Task: estimate the r2SCAN result for the (010) surface of Mn5Si (Cmmm) (ending in 2 Mn over 2 Mn and Si).
Answer: workfunction 3.97 eV

Q: What does r2SCAN give for the (101) surface of Pd2CuSn (P4/mmm)?
A: The workfunction is 4.46 eV.